DFT results

1. monoclinic Hf1 N3 Nb1 Ta1 (P21/m, #11): DFT (PBEsol) unit cell volume 129.8 Å³, number of atoms in the cell 12, volume per atom 10.82 Å³
2. cubic K1 Nb1 O6 Sr1 Zr1 (F-43m, #216): r2SCAN meta-GGA unit cell volume 542.1 Å³, number of formula units Z 4
3. trigonal Li2 S2 Zn1 (P3m1, #156): r2SCAN meta-GGA unit cell volume 82.55 Å³, number of atoms in the cell 5
4. LaScNi2 (Amm2): r2SCAN meta-GGA unit cell volume (8 atoms) 154.9 Å³
5. trigonal Ag1 Co3 Ir2 (P3m1, #156): r2SCAN meta-GGA unit cell volume 79.59 Å³, number of formula units Z 1, volume per atom 13.26 Å³
6. orthorhombic Ga1 Mg2 Pt2 (Immm, #71): r2SCAN meta-GGA unit cell volume (Z = 2) 172.6 Å³, volume per atom 17.26 Å³
7. orthorhombic Hf6 In5 Nb1 (Cmmm, #65): r2SCAN meta-GGA unit cell volume (Z = 2) 508.1 Å³, volume per atom 21.17 Å³
8. tetragonal Cu1 Pt1 Sb2 Sr1 (P4/nmm, #129): r2SCAN meta-GGA unit cell volume 230.5 Å³, number of atoms in the cell 10